DFT results

trigonal germanium(IV) nitride [P31c], aluminum dopant on a germanium site / r2SCAN, against HSE06's band edges / energy of the defect's acceptor level (E_VBM = 0) 0.92 eV / trap depth of the deepest defect level, relative to the nearest band edge 0.92 eV / defect PL peak position 2.20 eV / classical capture barrier 1.80 eV